First-principles data

With PET-OMat-S (machine-learned potential), we obtain for orthorhombic NiPt3Co4 in C222 a lowest optical-branch frequency at the BZ center (negative for an imaginary mode) of 71.92 cm^-1. With r2SCAN shifted to the HSE06 gap, we obtain for CsCl-type RbF a long-wavelength limit of the optical refractive index n_∞ of 1.50, an electronic part of the relative permittivity (ε_el) of 2.24, a refractive index at 589 nm of 1.51, an Abbe's number of 97, a direct absorption onset at α = 1 μm⁻¹ of 8.42 eV and a calculated excess of the optical onset over the energy gap of 0.01 eV. When RbF (Fm-3m) is measured, the refractive index is 1.394 (at 750 nm). When RbF (NaCl structure, Fm-3m) is measured, the electronic permittivity is 1.93 (290 K). With DFT (r2SCAN), we obtain for tetragonal Gd2Sc2Ge2O in I4/mmm an absolute value of eQV_zz/h at the scandium nucleus of 19.8 MHz, a maximum scandium nuclear quadrupole resonance (NQR) frequency of 4.24 MHz, a principal component of the electric field gradient at the germanium site of -0.51 ×10²¹ V/m², a germanium electric field gradient (EFG) asymmetry parameter of 0.00, an absolute value of eQV_zz/h at the germanium nucleus of 2.41 MHz and a maximum germanium nuclear quadrupole resonance (NQR) frequency of 0.402 MHz. With DFT (r2SCAN), we obtain for monoclinic CrNiB in C2/m an avg. Bader vol. (Cr) of 9.2 Å3, an avg. Bader vol. (Ni) of 10.8 Å3 and an avg. Bader vol. (B) of 8.0 Å3. With r2SCAN+rVV10, we obtain for monoclinic MgSb2Se4 in C2/m a C46 of 1.6 GPa. With B1WC, we obtain for Be2SeS in Cmmm a cell volume per atom of 16.1 Å³ per atom. Calculations on monoclinic La4CoPt in C2/c with DFT (r2SCAN) yield a shortest La–Co distance of 2.58 Å and a shortest La–Pt distance of 3.05 Å. With r2SCAN+rVV10, we obtain for hexagonal Ca3Bi2Sb in P6_3/mcm an ε_2^inter(0.5 eV) of 0.31, an ε_2^inter(0.75 eV) of 0.13, an ε_2^inter(1 eV) of 0.15, an ε_2^inter(1.25 eV) of 0.17, an ε_2^inter(1.5 eV) of 0.18 and an ε_2^inter(2 eV) of 0.55. With PET-OMat-S (machine-learned potential), we obtain for orthorhombic Ti4InPb in Amm2 (m/n superlattice, m = 1, n = 1) a Debye temperature derived from elastic moduli of 273.5 K. Calculations on monoclinic Ti4PtIn in C2/m with DFT (r2SCAN) yield an avg. Bader vol. (Ti) of 13.5 Å3, an avg. Bader vol. (Pt) of 25.1 Å3 and an avg. Bader vol. (In) of 23.2 Å3. Calculations on tetragonal FeCoIrPt in P4_2/mmc with DFT (r2SCAN) yield a cell volume per atom of 13.3 Å³ per atom. Calculations on electrons in HfPtSi in Pnma with HSE06 with spin–orbit coupling yield a Seebeck coefficient S at T = 900 K and doping concentration 1e+18 cm⁻³ of -19 μV/K, a Seebeck coefficient S at T = 900 K and doping concentration 1e+19 cm⁻³ of -21 μV/K, a Seebeck coefficient S at T = 900 K and doping concentration 1e+20 cm⁻³ of -35 μV/K and a Seebeck coefficient S at T = 900 K and doping concentration 1e+21 cm⁻³ of -62 μV/K.